1. Zr₄PdPt₃ in Pm, #6: r2SCAN meta-GGA wavelength of the reflectance dip 410 nm, reflectance at the dip minimum 40 %
2. Mo₃Se₂S₄ in P3m1, #156: r2SCAN+rVV10 and r2SCAN frequency of the most intense Raman mode 247 cm^-1, percent area of the most intense Raman band 35, Raman scattering efficiency S of the strongest mode 1600 ×10⁻⁹ per cm per sr, Raman scattering efficiency dS/dΩ summed over all modes 4600 ×10⁻⁹ per cm per sr, mean optical dielectric constant 11.65